We ran r2SCAN+rVV10 on amorphous Hf83Ti9Zr8 oxide (remark: a learned potential made the glass) and found that its electronic dielectric constant is 4.49 and its static dielectric constant is 20.6. When Mg2NbN3 (C2/c) is calculated with r2SCAN, the mean on site force constant (Mg) is 157 N/m, the mean on site force constant (Nb) is 493 N/m and the mean on site force constant (N) is 251 N/m.